Simulation summary

r2SCAN+U+rVV10 gives cesium manganese bromide (Cs2Mn3Br8) (space group C2/m) a unit cell volume of 908.2 Å³ and a number of atoms in the cell of 26.